* ZnNa<sub>2</sub>AsH [P2<sub>1</sub>/m, monoclinic]: r²SCAN shifted to the HSE06 gap refractive index at 589 nm (at 43° from a) 2.58, refractive index at 589 nm (at 25° from c) 2.93, refractive index at 589 nm (along b) 3.22
* AgBr<sub>2</sub>Cl<sub>5</sub> [P1, triclinic]: r²SCAN+rVV10 shifted to the HSE06 gap refractive index at 589 nm (at 25° from b) 1.75, refractive index at 589 nm (at 37° from c) 2.45, refractive index at 589 nm (at 40° from a) 3.11
* V<sub>2</sub>PuSrO<sub>8</sub> [I-4m2, tetragonal]: r²SCAN shifted to the HSE06 gap refractive index at 589 nm (across c) 2.08, refractive index at 589 nm (along c) 2.28
* CuCaO<sub>2</sub> [Cmmm, orthorhombic]: r²SCAN shifted to the HSE06 gap refractive index at 589 nm (along a) 2.58, refractive index at 589 nm (along b) 2.57, refractive index at 589 nm (along c) 1.94
* VSn<sub>2</sub>In<sub>3</sub>Ca<sub>3</sub>O<sub>14</sub> [P321, trigonal]: DFT (PBEsol) (remark: doubtful: two programs disagree under PBEsol) refractive index at 589 nm 2.411
* BaPbS<sub>2</sub>O<sub>8</sub> [Pmc2<sub>1</sub>, orthorhombic]: r²SCAN shifted to the HSE06 gap with spin–orbit coupling refractive index at 589 nm (along a) 1.81, refractive index at 589 nm (along b) 1.82, refractive index at 589 nm (along c) 1.83
* PdK<sub>4</sub>P<sub>2</sub>S<sub>8</sub> [P-1, triclinic]: r²SCAN+rVV10 shifted to the HSE06 gap refractive index at 589 nm (at 30° from b) 2.06, refractive index at 589 nm (at 22° from a) 2.08, refractive index at 589 nm (at 40° from c) 2.34
* FeP5O15 [P21/m]: r²SCAN+U+rVV10 shifted to the HSE06 gap refractive index at 589 nm (along b) 1.61, refractive index at 589 nm (at 52° from c) 1.62, refractive index at 589 nm (at 36° from a) 1.85